First-principles data

According to r2SCAN, monoclinic Au$_{3}$Ca$_{3}$Si [No. 12] has a calculated band gap of 0.0 eV.

At the r2SCAN+rVV10 with HSE06 band edges level, a vanadium-for-Cd substitution in orthorhombic ordered CdTe$_{0.75}$S$_{0.25}$ [No. 25] (Wyckoff site 1b, x = 0, y = 0.5, z = 0.06) shows a zero phonon line (electron capture at charge +1) of 0.73 eV, a relaxation energy (electron capture at charge +1) of 0.33 eV, a mean phonon energy (electron capture at charge +1) of 25 meV, a lower bound on the Huang Rhys factor (electron capture at charge +1) of 13.6, a classical barrier to nonradiative capture (electron capture at charge +1) of 0.12 eV and an emission peak if radiative (electron capture at charge +1) of 0.40 eV.

At the PBEsol level, monoclinic BiLaLuSb [No. 8] shows a density of states within about 0.4 eV of the Fermi level of 0.195 states/eV per atom and a highest zone-centre vibration of the computed cell of 142.2 cm⁻¹.

According to LDA, BaPdSn [P63/mmc] (on the lattice of BaCuSn) has a density of states within about 0.2 eV of the Fermi level of 0.913 states/eV per atom.

According to r2SCAN, La6FeNiIn2 [I4mm] has an interband ε2 (3 eV) of 10 and an interband ε2 (5 eV) of 6.8.

According to r2SCAN+rVV10, monoclinic O$_{2}$PbSr [No. 11] has an exfoliation energy of 39.9 meV/Å².

At the r2SCAN+U level, Tl3MnO3 [P-1] shows a shear modulus of 8 GPa and a Young's modulus of 22 GPa.

According to r2SCAN+U, rhombohedral CoO$_{6}$Sc$_{2}$Ti [No. 146] (T/K = 600) has a lattice thermal conductivity of 4.2 W/(m K), an isotopically pure lattice thermal conductivity of 4.2 W/(m K), a lattice thermal conductivity in 100 nm grains of 3.3 W/(m K), a lattice thermal diffusivity of 1.2 mm²/s, an isochoric heat capacity of 3.49 MJ/(m³ K) and a heat capacity weighted anharmonic linewidth percent of frequency of 4.7.

At the r2SCAN level, V4Rh5Pt4 [I4/m] shows a plasma frequency of 3.09 eV, a rms Fermi velocity of 2.47 ×10⁵ m/s, a resistivity times mean free path of 14.1 ×10⁻¹⁶ Ω m², a lowest plasma frequency of 2.61 eV, a highest plasma frequency of 3.87 eV and a resistivity times mean free path along best axis of 9.57 ×10⁻¹⁶ Ω m².

At the r2SCAN+rVV10 shifted to the HSE06 gap level, triclinic C$_{24}$H$_{20}$Cl$_{2}$N$_{4}$ [No. 2] shows an onset of direct absorption at 1 per μm of 3.38 eV, a calculated onset above band gap of 0.18 eV, an onset of direct absorption at 10 per μm of 3.42 eV, a direct absorption at 589 nm of 0.00 per μm and an efficiency of an ideal solar cell 0.5 μm thick by direct absorption of 1.7 %.

According to r2SCAN + spin-orbit coupling, holes in rock-salt ScSb [Fm-3m] (remark: The undoped crystal's own electrons and holes change the coefficient by 10 μV/K or more up to 10²¹ per cm³ at 300 K, up to 10²¹ at 600 K and up to 10²¹ at 900 K, and the second set's often at heavier doping and lower temperature too. Those values, of which some even have their sign reversed, hang on the overlap, and on giving electrons and holes the same relaxation time. r2SCAN can close a real gap. HSE06 gives these bands no gap) has a Seebeck coefficient at 600 K (doping 1e+18 per cm³) of -10 μV/K, a Seebeck coefficient at 600 K (doping 1e+19 per cm³) of -10 μV/K, a Seebeck coefficient at 600 K (doping 1e+20 per cm³) of -9 μV/K and a Seebeck coefficient at 600 K (doping 1e+21 per cm³) of -2 μV/K.

According to r2SCAN, tetragonal BaCrP$_{2}$Ru [No. 119] has a field gradient Vzz (P) of -1.97 ×10²¹ V/m² and a field gradient's asymmetry (P) of 0.36.